Calculated properties

Calculations on hexagonal Sb$_2$Te (P$\bar{3}$m1) with r2SCAN+D4 yield a shear modulus of 22 GPa and a Young's modulus of 54 GPa. With r2SCAN meta-GGA, we obtain for SrIr$_2$Ga$_9$ (P6/mmm) a shear modulus of 46.3 GPa, a Young's modulus of 119 GPa, a Poisson ratio of 0.28, a density of 8.12 g/cm³, a hydrostatic bulk modulus of 85.8 GPa and a universal anisotropy index of 0.24. Calculations on Ni$_3$Zn$_3$Ga (R$\bar{3}$m) with r2SCAN meta-GGA yield a shear modulus of 50.6 GPa, a Young's modulus of 136 GPa, a Poisson ratio of 0.34, a density of 8.11 g/cm³, a hydrostatic bulk modulus of 145 GPa and a universal anisotropy index of 4.3. Calculations on ErNiO3 (Pnma) with r2SCAN meta-GGA yield a shear modulus of 93 GPa and a Young's modulus of 243 GPa. With r2SCAN meta-GGA, we obtain for Ta$_2$Cu (I4/mcm) a shear modulus of 99 GPa and a Young's modulus of 258 GPa. Calculations on Ga$_7$As$_3$O$_{18}$ (P2/m) with r2SCAN+rVV10 yield a shear modulus of 89 GPa and a Young's modulus of 229 GPa. With r2SCAN meta-GGA, we obtain for Co$_3$CdN (Pm$\bar{3}$m) a shear modulus of 96.3 GPa, a Young's modulus of 249 GPa, a Poisson ratio of 0.29, a density of 9.02 g/cm³, a hydrostatic bulk modulus of 200 GPa and a universal anisotropy index of 0.07. With r2SCAN meta-GGA, we obtain for ZrCu$_2$Al$_2$ (P4/nmm) a shear modulus of 49.8 GPa, a Young's modulus of 132 GPa, a Poisson ratio of 0.33, a density of 5.83 g/cm³, a hydrostatic bulk modulus of 128 GPa and a universal anisotropy index of 0.90. With r2SCAN meta-GGA, we obtain for MgRhSb (F$\bar{4}$3m) a shear modulus of 37.6 GPa, a Young's modulus of 101 GPa, a Poisson ratio of 0.34, a density of 6.93 g/cm³, a hydrostatic bulk modulus of 107 GPa and a universal anisotropy index of 0.00. Calculations on Cr$_5$Al$_2$Si (I4/mcm) with r2SCAN meta-GGA yield a shear modulus of 74 GPa and a Young's modulus of 173 GPa. With r2SCAN meta-GGA, we obtain for Sc$_2$FeNiGa$_4$ (Amm2) a shear modulus of 57.4 GPa, a Young's modulus of 147 GPa, a Poisson ratio of 0.28, a density of 6.40 g/cm³, a hydrostatic bulk modulus of 110 GPa and a universal anisotropy index of 0.72. Calculations on MgTi$_3$O$_6$ (R$\bar{3}$) with r2SCAN+U yield a shear modulus of 89.7 GPa, a Young's modulus of 225 GPa, a Poisson ratio of 0.26, a density of 4.03 g/cm³, a hydrostatic bulk modulus of 153 GPa and a universal anisotropy index of 0.26.